{"compound": "CsVI₆", "space_group": "F4̄3m, no. 216", "method": "PET-OMat-S (machine-learned potential)", "cell volume V (Z = 4) [Å³]": 1538}
{"compound": "PaRu₂Ga", "space_group": "Fm3̄m, no. 225", "method": "r2SCAN", "unit cell volume [Å³]": 273.1, "number of formula units Z": 4, "volume per atom [Å³]": 17.07}
{"compound": "Mo₃Ru", "space_group": "Immm, no. 71", "method": "PBEsol", "volume of the conventional unit cell (8 atoms) [Å³]": 119.3}
{"compound": "AgAlBr₂Cl₂", "space_group": "P1, no. 1", "method": "r2SCAN+rVV10", "cell volume (6 atoms) [Å³]": 172.9}
{"compound": "CsKAg₂O₂", "space_group": "Immm, no. 71", "method": "PBEsol", "volume of the unit cell [Å³]": 581.2, "number of atoms in the cell": 24}
{"compound": "TiWC", "space_group": "P3m1", "method": "PET-OMat-S (machine-learned potential)", "conventional cell volume (Z = 1) [Å³]": 37.99, "volume per atom [Å³]": 12.66}
{"compound": "W₂MoC₂Si", "space_group": "Amm2, no. 38", "method": "LDA", "unit-cell volume [Å³]": 142.0, "number of atoms in the cell": 12, "volume per atom [Å³]": 11.83}
{"compound": "TlPdIO6", "space_group": "P312", "method": "r2SCAN", "unit cell volume [Å³]": 144.5, "number of formula units Z": 1}
{"compound": "Sn₃SiGe₄", "space_group": "P4̄3m, no. 215", "method": "GFN1-xTB (tight binding)", "conventional cell volume [Å³]": 213.4, "number of formula units Z": 1}
{"compound": "IrTe6Cl3", "space_group": "R-3c", "method": "r2SCAN+rVV10", "unit-cell volume (hexagonal axes, 60 atoms) [Å³]": 1687}
{"compound": "MnFePtNi", "space_group": "P4mm, no. 99", "method": "PBEsol", "cell volume V [Å³]": 50.23, "number of formula units Z": 1, "volume per atom [Å³]": 12.56}
{"compound": "Zr₂Cu₃Zn₂", "space_group": "R3̄m, no. 166", "method": "r2SCAN", "unit cell volume (hexagonal axes) [Å³]": 328.4, "number of formula units Z": 3}
{"compound": "Au", "method": "EAM (force field)", "conventional cell volume (4 atoms) [Å³]": 67.91}
{"compound": "Co₃Cu₃Sn₂", "space_group": "Amm2, no. 38", "method": "PET-OMat-S (machine-learned potential)", "unit cell volume (16 atoms) [Å³]": 216.8, "volume per atom [Å³]": 13.55}
{"compound": "TaMo", "space_group": "Fd3̄m, no. 227", "method": "PBEsol+SOC", "unit cell volume [Å³]": 261.4, "number of atoms in the cell": 16}
{"compound": "SrV₂O₅", "space_group": "Pmmn, no. 59", "method": "r2SCAN", "unit cell volume [Å³]": 212.6, "number of formula units Z": 2, "volume per atom [Å³]": 13.28}
{"compound": "NiHgF6", "space_group": "R-3", "method": "LDA+U", "cell volume V (hexagonal axes, 24 atoms) [Å³]": 274.0, "volume per atom [Å³]": 11.42}
{"compound": "GeVCSn", "space_group": "R3m, no. 160", "method": "LDA", "unit cell volume (hexagonal axes, 12 atoms) [Å³]": 204.4}
{"compound": "CaLaPtGe₂", "space_group": "C2/m, no. 12", "method": "r2SCAN", "volume of the conventional unit cell (20 atoms) [Å³]": 474.2}
{"compound": "RbAuF6", "space_group": "R-3", "method": "SevenNet-0+D3(BJ) (machine-learned potential)", "unit cell volume (hexagonal axes) [Å³]": 399.9, "number of atoms in the cell": 24}
{"compound": "RbUF6", "space_group": "R-3", "method": "LDA+U", "cell volume V (hexagonal axes, Z = 3) [Å³]": 370.4}
{"compound": "BaCaTi₂O₆", "space_group": "P4/mmm, no. 123", "method": "PET-MAD-S 1.6 (machine-learned potential)", "unit cell volume [Å³]": 120.6, "number of formula units Z": 1}
{"compound": "Fe₂F₇", "space_group": "Imma, no. 74", "method": "r2SCAN+U", "unit cell volume [Å³]": 494.3, "number of atoms in the cell": 36, "volume per atom [Å³]": 13.73}
{"compound": "ZnInAl₃", "space_group": "Cm, no. 8", "method": "PBEsol", "unit-cell volume [Å³]": 190.1, "number of atoms in the cell": 10}
{"compound": "CdSiAs₂", "space_group": "Pna2₁, no. 33", "method": "r2SCAN+rVV10", "unit cell volume [Å³]": 379.7, "number of atoms in the cell": 16, "volume per atom [Å³]": 23.73}
{"compound": "Li2CuBr3", "space_group": "P-3m1", "method": "PBEsol", "cell volume V (6 atoms) [Å³]": 115.9}
{"compound": "L11 PtPd", "space_group": "R3̄m, no. 166", "method": "BLYP", "unit cell volume (hexagonal axes, Z = 3) [Å³]": 98.89}
{"compound": "In₃AlGaSb₅", "space_group": "Cm, no. 8", "method": "r2SCAN", "volume of the conventional unit cell [Å³]": 652.8, "number of atoms in the cell": 20}
{"compound": "Ga₄P₃As", "space_group": "P3m1, no. 156", "method": "N12", "unit-cell volume [Å³]": 163.8, "number of atoms in the cell": 8}
{"compound": "AuBiO₂", "space_group": "C2/m, no. 12", "method": "PBEsol", "cell volume [Å³]": 283.6, "number of atoms in the cell": 16}
{"compound": "AlRu", "space_group": "R-3m", "method": "PBE", "volume of the conventional unit cell (hexagonal axes, Z = 3) [Å³]": 81.92, "volume per atom [Å³]": 13.65}
{"compound": "WMoPt₂", "space_group": "Pmm2, no. 25", "method": "r2SCAN", "unit cell volume [Å³]": 60.76, "number of atoms in the cell": 4, "volume per atom [Å³]": 15.19}